{"formula": "clinopyroxene MgGeO3", "sg": "C2/c", "case": "O vacancy, site 8f at 0.12 0.26 0.12", "xc": "r²SCAN with HSE06 band edges", "remark": "further charges may be stable", "transition level ε(0/2+) measured from the VBM [eV]": 1.71, "transition level ε(0/2+) measured down from the CBM [eV]": 2.89}
{"formula": "reidite (ZrSiO4)", "sg": "I41/a", "case": "Si vacancy", "xc": "HSE06 hybrid DFT", "remark": "further charges may be stable", "transition level ε(-/0) measured from the VBM [eV]": 1.93, "transition level ε(-/0) measured down from the CBM [eV]": 4.04, "transition level ε(4-/-) measured from the VBM [eV]": 2.39, "transition level ε(4-/-) measured down from the CBM [eV]": 3.59}